Task: estimate the DFT-r2SCAN result for beta-bismuth orthoniobate.
Answer: electron Fröhlich parameter αe 2.61, polaron binding energy E_pol (electron) 179 meV, Fröhlich electron-phonon coupling parameter for holes 3.30, hole polaron stabilization energy 231 meV and mean polar LO phonon energy 66 meV

Task: estimate the DFT-r2SCAN result for NaNdS2O8 [P-1].
Answer: electron Fröhlich parameter αe 6.03, Fröhlich electron-phonon coupling parameter for holes 10.5 and mean polar LO phonon energy 52 meV

Task: estimate the r²SCAN+rVV10 and r²SCAN result for Ga4InCuSe8 [P-42m].
Answer: electron Fröhlich parameter αe 0.309, polaron binding energy E_pol (electron) 8.2 meV, electron polaron mass 0.14 m0, Fröhlich electron-phonon coupling parameter for holes 1.13, hole polaron stabilization energy 30 meV and hole polaron effective mass 1.8 m0

Q: What does DFT-r2SCAN give for Ca2HoTaO6 [P21/c]?
A: The electron Fröhlich parameter αe is 3.06, the polaron binding energy E_pol (electron) is 219 meV, the electron polaron mass is 1.9 m0, the Fröhlich electron-phonon coupling parameter for holes is 7.15 and the mean polar LO phonon energy is 68 meV.

Q: What does DFT-r2SCAN give for LiTbO2 [Pnma]?
A: The electron Fröhlich parameter αe is 3.09, the polaron binding energy E_pol (electron) is 223 meV, the electron polaron mass is 2.2 m0 and the mean polar LO phonon energy is 70 meV.